Computed values

When Co₄Pt₅ (I4/mmm) is calculated with r2SCAN meta-GGA, the total magnetic moment is 10.05 μB per formula unit.
When AgInSe₃Zn (C222₁) is calculated with HSE06 hybrid DFT, the net magnetic moment is 0.00 μB/formula unit.
We ran LDA+SOC on CrIr₆Ta (P4/mmm) (remark: another spin order may be lower) and found that its total spin moment is 1.12 μB per formula unit.
We ran TM on MoO₈Sr₄W (Cmmm) (remark: another spin order may be lower) and found that its total magnetic moment is 1.74 μB per formula unit.
When CoNiPt (P3m1) is calculated with r2SCAN meta-GGA (remark: another spin order may be lower), the total magnetic moment per formula unit is 2.94 μB.
When AlInMn (P4₂/mmc) is calculated with GGA-PBEsol (remark: not the ground state), the M_tot is 1.57 μB per formula unit.
When Cs5BiO4 (C2/m) is calculated with r²SCAN+rVV10, the magnetic moment per formula unit is 0.00 μB.
We ran BLYP on CaMn₂Sb₂ (P3̄m1) and found that its total spin moment per formula unit is 0.00 μB.
When AlNa₃O₄Zn (I222) is calculated with r2SCAN meta-GGA, the net moment is 0.00 μB/formula unit.
We ran PBE+U on Cd2CoWO6 (P21/c) (remark: other calculations of this phase find no net moment) and found that its net magnetic moment is 3.0 μB/formula unit.
When SeSiTh (I4/mmm) is calculated with r2SCAN meta-GGA, the magnetic moment per formula unit is 0.00 μB.
When Gd2Ni8P (Amm2) is calculated with r2SCAN meta-GGA (remark: the magnetic order is undecided), the net magnetic moment is 12.75 μB/formula unit.
When AsPdSr (P2₁3) is calculated with r²SCAN+rVV10, the net moment is 0.00 μB/formula unit.
We ran GGA-PBE on cadmium sulphide (P6₃/mmc) and found that its net magnetic moment is 0.00 μB/formula unit.
When cobalt metavanadate (C2/m) is calculated with optB86b-vdW (remark: other calculations of this phase find no net moment), the net magnetic moment is 3.00 μB per formula unit.
When FNbO₃Sr (Pna2₁) is calculated with r2SCAN meta-GGA, the magnetic moment is 0.00 μB/formula unit.
We ran r²SCAN+rVV10 on LiMnPb₄S₁₁Ta₅ (P3m1) and found that its magnetic moment per formula unit is 0.00 μB.
When La4310 (Cmce) is calculated with r2SCAN meta-GGA (remark: the magnetic order is undecided), the magnetic moment per formula unit is 4.00 μB.
When Mn₃W₅ (I4/mmm) is calculated with HSE06 hybrid DFT (remark: another spin order may be lower), the magnetic moment is 5.27 μB per formula unit.
We ran r2SCAN meta-GGA on cadmium manganite (Fddd) and found that its magnetic moment per formula unit is 0.00 μB.
We ran GGA-PBEsol on Co₇Ir₅ (P3m1) (remark: not the ground state) and found that its net moment is 11.44 μB/formula unit.
When GdMg₂ (Fd3̄m) is calculated with GGA-PBEsol (remark: other calculations of this phase find no net moment), the magnetic moment is 7.57 μB/formula unit.
We ran r2SCAN meta-GGA on Cu2AgSn (Pmmn) and found that its magnetic moment per formula unit is 0.00 μB.
When CdSiP2 (Pca21) is calculated with r2SCAN meta-GGA, the total spin moment is 0.00 μB/formula unit.
When NbO₈Ta₂ (P2) is calculated with r2SCAN meta-GGA, the total magnetic moment per formula unit is 0.00 μB.
We ran r²SCAN+U on F₈FeMn (C2/m) and found that its total spin moment per formula unit is 0.00 μB.
When FeSSe₃Zn₃ (Pmm2) is calculated with r2SCAN meta-GGA, the net moment per formula unit is 0.00 μB.
We ran r2SCAN meta-GGA on Au₃BaGaS₄ (P2₁2₁2₁) and found that its magnetic moment is 0.00 μB per formula unit.
We ran r2SCAN meta-GGA on Co₃Ru₄ (I4/mmm) (remark: another spin order may be lower) and found that its net magnetic moment is 6.83 μB per formula unit.
We ran r²SCAN+D4 on S2O3Cl3 (P1) and found that its net magnetic moment is 0.00 μB per formula unit.
When cesium strontium chloride (Cmcm) is calculated with r²SCAN+rVV10, the total magnetic moment is 0.00 μB/formula unit.
When K₂MgTe₂ (Ibam) is calculated with r²SCAN+rVV10, the magnetic moment is 0.00 μB per formula unit.